First-principles data

According to r2SCAN meta-GGA, Au₆Cu₂Ge (space group C2/m) has an absolute value of the nuclear quadrupole coupling constant of germanium of 13.9 MHz and a highest Ge NQR frequency of 2.21 MHz. According to r2SCAN meta-GGA, SrNiPt (space group P-6m2) has a shortest Ni–Pt distance of 2.39 Å and a shortest Sr–Ni distance of 3.24 Å. At the r2SCAN meta-GGA level, C₂Si (space group R3̄m) shows a cell volume per atom of 17.8 Å^3/atom. At the r2SCAN meta-GGA level, Sc5In2Bi (space group I4/mcm) shows an electric field gradient V_zz at In of -8.55 ×10²¹ V/m², a (V_xx − V_yy)/V_zz at the In site of 0.64, an absolute value of the nuclear quadrupole coupling constant of indium of 160 MHz, a highest In NQR frequency of 25.7 MHz, an electric field gradient V_zz at Bi of -26.1 ×10²¹ V/m² and a (V_xx − V_yy)/V_zz at the Bi site of 0.00. At the DFT (PBEsol) level, AuCCrSc₂ (space group P4/mmm) (at 4 GPa) shows a cell volume per atom of 14.9 Å^3/atom. According to DD-RSH-CAM, fluorine substituting for oxygen in brookite (O₂Ti) (crystallographic site 8c, frac. coords. [0.18, 0.51, 0.35]) (remark: further charges may be stable) has a (+/0) level relative to the valence band maximum of 3.93 eV. According to r²SCAN+rVV10, Ca3SbP (space group Pnma) (at 300 K) has a κ_ph of 1.3 W/(m K), a lattice contribution to thermal conductivity in the isotopically pure limit of 1.3 W/(m K), a lattice contribution to the thermal conductivity with 100 nm grains of 1.2 W/(m K), a lattice thermal diffusivity (D_lat) of 1.0 mm²/s, a volumetric heat capacity at constant volume of 1.28 MJ/(m³ K) and a heat-capacity-weighted relative anharmonic linewidth (% of phonon frequency) of 3.1. At the DD-RSH-CAM with spin-orbit coupling level, BiGeLiS₄ (space group P4/nnc) shows a theoretical DD-RSH-CAM direct–fundamental gap difference E_g,dir − E_g of 0.03 eV. According to r²SCAN+rVV10, MoNbSeTe₃ (space group P3m1) (ε_biax = +3% in the (0001) plane, all other strains zero) (remark: doubtful: two programs disagree under rVV10) has a net magnetization of 0.14 μB per atom. According to HSE06 hybrid DFT, CY₅ (space group C2/m) has a theoretical band gap E_g of 0.00 eV. According to r²SCAN with spin–orbit coupling, I₃O₂Rb₇ (space group Cmmm) has a spin splitting ΔE_VB of 0.00 meV, a valence-band spin-splitting constant of 0.00 eV Å, a conduction-band spin splitting of 0.00 meV and a CB spin-splitting coefficient α of 0.00 eV Å. At the r2SCAN meta-GGA level, the (101̄4) surface of KScTe₂ (space group R3̄m) shows a valence band maximum below the vacuum level of 4.60 eV. According to DFT (PBEsol), the (010) surface of Cr₂V₃W₃ (space group Immm) (film thickness 8.5 Å) has an E_vac − E_F of 4.84 eV. According to r²SCAN+rVV10, C₁₄H₁₆O₄Se (space group C2/c) has a hole mass parallel to the c-axis of 5.2 mₑ and an effective mass of holes in the b direction of 14 mₑ. According to HSE06 hybrid DFT, a pair made of oxygen in an interstitial position and carbon substituting for nitrogen in β-N₄Si₃ (space group P6₃/m) (remark: the host may rearrange around O_i(-2)) has a pairing energy for E_F at midgap (energy released on pairing) of 1.71 eV. At the r²SCAN+rVV10 level, CeHgS₅Sr₂ (space group Cmc2₁) shows an energy above hull (E_hull) of 29 meV per atom, a cohesion energy of 4.53 eV/atom, a ρ of 5.07 g cm⁻³ and a formation energy per atom including spin-orbit coupling of -1.831 eV/atom. At the PET-MAD-S 1.6 (machine-learned potential) level, PdTa₅W₄ (space group P4/mmm) shows a C44 of 73.05 GPa, a Poisson's ratio (Hill) of 0.350, an isotropic aggregate V_P of 3.966 km/s, a polycrystalline shear wave velocity of 1.907 km/s and a Debye temperature (elastic) of 249.2 K. At the r2SCAN meta-GGA level, MgPd₄Sn (space group C2/m) shows an average net Bader charge per Mg atom of 1.61 e, an average net Bader charge per Pd atom of -0.55 e and an average net Bader charge per Sn atom of 0.60 e. According to r2SCAN meta-GGA, Mg₁₂Sr (space group I4/mmm) has an unscreened plasma energy ħω_pl of 4.4 eV, a Fermi-surface rms of the electron group velocity of 0.71 ×10⁶ m/s, a N(E_F) for both spins of 0.37 per eV per atom, a λ_ep of 0.22, a transport electron-phonon coupling constant of 0.21 and a phonon energy at which the cumulative transport electron-phonon coupling reaches half its total of 19 meV. According to HSE06 hybrid DFT, AgAu₄Hf (space group C2/m) has a theoretical band gap E_g of 0.00 eV. At the HSE06 hybrid DFT level, Ca₂CrO₇P (space group Cm) shows a high-frequency relative permittivity of 3.04, an index of refraction (n) of 1.74, an optical anisotropy Δn of 0.042, a normal-incidence reflectance below the band gap of 0.073 and an α_el of 14.7 Å³ per formula unit. At the r²SCAN with spin–orbit coupling level, MgSiSr (space group Pnma) (remark: The undoped crystal's own electrons and holes change the coefficient by 10 μV/K or more up to 10¹⁸ per cm³ at 300 K, up to 10¹⁹ at 600 K and up to 10²⁰ at 900 K, and the second set's often at heavier doping and lower temperature too. Those values, of which some even have their sign reversed, hang on the gap, and on giving electrons and holes the same relaxation time. r2SCAN usually makes a gap too narrow. HSE06 gives these bands a gap of 0.35 eV) shows an intrinsic Seebeck coefficient along the a axis at 300 K of 283 μV/K, an intrinsic Seebeck coefficient along the a axis at 600 K of 108 μV/K, an intrinsic Seebeck coefficient along the a axis at 900 K of 43 μV/K, a S_b (undoped, 300 K) of -342 μV/K, a S_b (undoped, 600 K) of -210 μV/K and a S_b (undoped, 900 K) of -150 μV/K. At the r2SCAN meta-GGA level, Se₅Y₆Zn (space group C2/m) shows an ω_p of 3.34 eV, a Fermi velocity v_F (rms) of 5.76 ×10⁵ m/s, a ρ·λ of 25.9 ×10⁻¹⁶ Ω m², a minimum plasma energy ħω_p of 3.13 eV, a largest intraband plasma frequency of 3.47 eV and a product of bulk resistivity and mean free path (ρ_0λ) along the optimal axis of 23.7 ×10⁻¹⁶ Ω m². According to r²SCAN+rVV10, KGeI2Cl (space group P21/m) has an absolute value of the nuclear quadrupole coupling constant of germanium of 34.0 MHz, a highest Ge NQR frequency of 5.67 MHz, an electric field gradient V_zz at I of 30.7 ×10²¹ V/m², a (V_xx − V_yy)/V_zz at the I site of 0.53, an absolute value of the nuclear quadrupole coupling constant of iodine of 510 MHz and a highest I NQR frequency of 146 MHz. At the r²SCAN+rVV10 level, Ba4AuSe3 (space group Pm-3m) shows an ω_p of 1.86 eV, a Fermi velocity v_F (rms) of 3.95 ×10⁵ m/s, a ρ·λ of 57.4 ×10⁻¹⁶ Ω m² and a current spin polarisation P of 100 %. At the r2SCAN meta-GGA level, MgPt₆Sc₅ (space group Immm) shows a (ρλ)_max (worst transport axis) of 11.7 ×10⁻¹⁶ Ω m². At the r2SCAN meta-GGA level, Ba2Cu6As5 (space group I4/mmm) shows a g(E_F) of 0.43 per eV per atom. At the r2SCAN meta-GGA level, As₄BaBi₆O₂₀ (space group P1̄) shows an energy above hull (E_hull) of 0.0 meV per atom, a cohesion energy of 4.29 eV/atom, a ρ of 7.18 g cm⁻³ and a formation energy per atom including spin-orbit coupling of -1.478 eV/atom. According to DFT (PBEsol), La₈NP₃S₃ (space group R3̄m) ((101̄0)-plane biaxial strain: +2%) has a cell volume per atom of 26.9 Å^3/atom. According to PET-OMAD-S (machine-learned potential), CaLi₂Na₂P₂ (space group R3̄m) has a heat of formation of -0.69 eV/atom. At the r²SCAN+U shifted to the HSE06 gap level, BiInNi₂O₆ (space group R3) shows a theoretical offset of the absorption onset above the band gap of 0.36 eV, a direct absorption onset at α = 10 μm⁻¹ of 2.73 eV, an absorption coefficient at 589 nm from direct transitions of 2.1 per μm and an ideal solar cell efficiency for a 0.5 μm thick absorber with direct absorption only of 20.9 %. According to r²SCAN+rVV10, C₁₁H₁₇FN₈O₃ (space group P1̄) has an electron effective mass at 4° from the a axis of 7.5 mₑ and an effective mass of electrons at an angle of 16° to the crystallographic b axis of 9.9 mₑ.